First-principles data

* Y3Cu11 in Immm, No. 71: DFT (r2SCAN) reflectance at a wavelength of 450 nm 57 %, reflectance at a wavelength of 550 nm 56 %, reflectance at a wavelength of 633 nm 61 %, reflectance at a wavelength of 650 nm 63 %
* cinnabar-type mercury telluride, holes: HSE06 with spin–orbit coupling Seebeck coefficient at 600 K and a carrier concentration of 1e+18 cm⁻³ 619 uV/K, Seebeck coefficient at 600 K and a carrier concentration of 1e+19 cm⁻³ 422 uV/K, Seebeck coefficient at 600 K and a carrier concentration of 1e+20 cm⁻³ 226 uV/K, Seebeck coefficient at 600 K and a carrier concentration of 1e+21 cm⁻³ 77 uV/K